Compound	Space group	Case	Theory	a-axis lattice thermal conductivity of a single 100 nm grain [W/m-K]	b-axis lattice thermal conductivity of a single 100 nm grain [W/m-K]	Lattice thermal conductivity along the c axis within a single 100 nm grain [W/m-K]
hexagonal NdPO4	-	at 300 K	r2SCAN	2.7	2.7	4.6
monoclinic GeSbP	Pm, monoclinic	at 300 K	r²SCAN+rVV10	3.7	10	2.5
rhombohedral BP	R-3m, rhombohedral	at 300 K	r2SCAN	100	100	76
rhombohedral Mg2CoCr3S8	R-3m, rhombohedral	at 600 K	r2SCAN	5.4	5.4	5.6
monoclinic NaTlAc2Te4	P2/m, monoclinic	at 300 K	r²SCAN+rVV10	0.75	0.94	0.57
AgRhSnS4	Imma	at 600 K	r2SCAN	1.6	1.6	1.4
EuBi2O4Cl	P4/mmm	at 600 K	r2SCAN	4.2	4.2	0.61
hexagonal BaCa3Te4	P63/mmc, hexagonal	at 300 K	r²SCAN+rVV10	2.5	2.5	2.2
orthorhombic Nb2Pd3Se8	Pbam, orthorhombic	at 600 K	r2SCAN	0.79	0.65	6.7
Sr3(BO3)As	P63/mmc	at 600 K	r2SCAN	1.4	1.4	1.1
trigonal BaSnP2Se8	P-3, trigonal	at 300 K	r²SCAN+rVV10	0.49	0.49	0.39
triclinic Cs2PbO2	P-1, triclinic	at 300 K	r²SCAN+rVV10	0.78	0.57	0.53
orthorhombic Rb5Au3O2	Pbam, orthorhombic	at 300 K	r²SCAN+rVV10	0.39	0.42	0.48
tetragonal PdSe	P42/m, tetragonal	at 300 K	r2SCAN	5.1	5.1	3.5
Ca2SiO4	P21/c	at 300 K	r2SCAN	3.3	2.8	3.1
rhombohedral MgHfO3	R3c, rhombohedral	at 300 K	r2SCAN	6.2	6.2	7.3